Simulation summary

* Sr2SeTe in R-3m: r2SCAN lowest optical phonon at the zone centre (negative if imaginary) 96.00 cm⁻¹, mean linear thermal expansion coefficient at 300 K 14.51 10⁻⁶/K, thermal expansion coefficient across the c axis at 300 K 15.00 10⁻⁶/K, thermal expansion coefficient along the c axis at 300 K 13.53 10⁻⁶/K, mean Grüneisen parameter at 300 K 1.450, heat capacity at constant pressure at 300 K 99.36 J/(mol K)
* copper molybdenum bromide (Cu2MoBr6) in R-3, same cell size and shape as Cu2MoCl6: PBEsol+DMFT electronic heat capacity coefficient γ 44.595 mJ/(mol K²)
* Ta-Nb-Pd compound Ta5Nb4Pd2 in C2/m: r2SCAN energy above hull 53 meV/atom, cohesive energy 6.81 eV/atom, states at Fermi level 0.74 per eV per atom, unenhanced Sommerfeld coefficient 19.1 mJ/(mol K²), density 12.87 g/cm³, formation energy with spin-orbit coupling -0.108 eV/atom
* V-Ru-Pt compound V2RuPt2 in C2/m: r2SCAN energy above hull 95 meV/atom, cohesive energy 5.85 eV/atom, states at Fermi level 0.71 per eV per atom, unenhanced Sommerfeld coefficient 8.40 mJ/(mol K²), density 13.91 g/cm³, formation energy with spin-orbit coupling -0.446 eV/atom
* glassy Si0.68Mg0.32O1.68: r²SCAN+rVV10 (remark: a learned potential made the glass) vibrational entropy at 300 K 1.78 k_B per atom, zero-point energy 96.6 meV/atom
* BaAgZn2Ga in Imm2: r2SCAN energy above hull 57 meV/atom, cohesive energy 2.41 eV/atom, states at Fermi level 0.39 per eV per atom, unenhanced Sommerfeld coefficient 4.55 mJ/(mol K²), density 6.55 g/cm³
* GaAlGe in F-43m: r2SCAN energy above hull 152 meV/atom, cohesive energy 3.29 eV/atom, states at Fermi level 0.17 per eV per atom, unenhanced Sommerfeld coefficient 1.17 mJ/(mol K²), density 4.73 g/cm³
* scandium oxide (Sc3O) in P6322: r2SCAN energy above hull 33 meV/atom, cohesive energy 5.31 eV/atom, states at Fermi level 0.91 per eV per atom, unenhanced Sommerfeld coefficient 8.56 mJ/(mol K²), density 3.53 g/cm³
* fcc Fe: r2SCAN energy above hull 102 meV/atom, cohesive energy 4.56 eV/atom, states at Fermi level 0.76 per eV per atom, unenhanced Sommerfeld coefficient 1.80 mJ/(mol K²), density 7.64 g/cm³ [expt.: cohesive energy 95.2 kcal/mol (γ, standard sublimation enthalpy), density 7.65 g/cm³ (γ, fcc, high-temperature phase); Fe (Im-3m): Sommerfeld coefficient 5.0208 mJ/(mol K²)]
* Mn-Ni-Pt compound MnNi2Pt6 in C2/m: r2SCAN energy above hull 45 meV/atom, cohesive energy 5.43 eV/atom, states at Fermi level 0.66 per eV per atom, unenhanced Sommerfeld coefficient 14.04 mJ/(mol K²), density 17.36 g/cm³, formation energy with spin-orbit coupling -0.241 eV/atom
* GaB3P4 in Cm: PET-OMAD-S (machine-learned potential) mean linear thermal expansion coefficient at 300 K 3.020 10⁻⁶/K, mean Grüneisen parameter at 300 K 0.567, heat capacity at constant pressure at 300 K 138.32 J/(mol K), entropy at 298.15 K 118.48 J/(mol K)
* MgNi2Ga in Fm-3m: PBEsol+DMFT electronic heat capacity coefficient γ 6.288 mJ/(mol K²)